With rVV10, we obtain for BiAs₃S₂Te₄ (R3m) a unit cell volume (hexagonal axes) of 832.1 Å³ and a number of formula units Z of 3.
Calculations on A-type lanthana with PBE yield a unit cell volume of 83.20 Å³ and a number of formula units Z of 1.
With r2SCAN+SOC, we obtain for the Au-Sn compound Au₈Sn (I4/mmm) a unit cell volume of 323.0 Å³ and a number of atoms in the cell of 18.
Calculations on γ-magnesium silver antimonide with PBE yield a unit cell volume (12 atoms) of 301.9 Å³.
Calculations on the lithium nickel iron fluoride LiNiFeF₆ (Cm) with PBE yield a unit cell volume (36 atoms) of 412.2 Å³.
Calculations on the niobium copper carbide Nb₂CuC (R-3m) with optB88-vdW yield a unit cell volume (hexagonal axes) of 168.2 Å³ and a number of formula units Z of 3.
Calculations on the Hf-Pt-Au compound HfPt₂Au (I4/mmm) with PBEsol yield a unit cell volume of 130.9 Å³ and a number of atoms in the cell of 8.
Calculations on the Mo-Nb-Pd compound MoNb₆Pd (I4/mmm) with r²SCAN yield a unit cell volume of 277.1 Å³ and a number of atoms in the cell of 16.